Computed values

HfZnF₆ (space group #225) | r2SCAN | bulk modulus 91.9 GPa
ZrSrSe₃ (space group #62) | r2SCAN+rVV10 | bulk modulus 51.8 GPa
In₄Zr₅Mg (space group #123) | r2SCAN | bulk modulus 90.2 GPa
Cd2(C4O4)(OH)2 (space group Pbca) | r2SCAN+rVV10 | bulk modulus 55.4 GPa
Bi₂Ag₂CaSr (space group #156) | r2SCAN+rVV10 | bulk modulus 42.9 GPa
Sc₄ZnC₂Bi (space group #187) | r2SCAN | bulk modulus 88.6 GPa
LiLaP4O12 (space group C2/c) | r2SCAN | bulk modulus 53.7 GPa
VMoSe2S2 (space group P-6m2) | r2SCAN+rVV10 | bulk modulus 36.4 GPa
ZnCa₂Sr₂ (space group #139) | r2SCAN | bulk modulus 18.7 GPa
Chevrel-phase Mo₆KS₈ | r2SCAN | bulk modulus 43.2 GPa
GaAg₃La₄ (space group #123) | r2SCAN | bulk modulus 54.5 GPa
Pd₅TiSc₄ (space group #123) | r2SCAN | bulk modulus 126 GPa
Mo₂Sr₃N₆ (space group #44) | r2SCAN | bulk modulus 37.1 GPa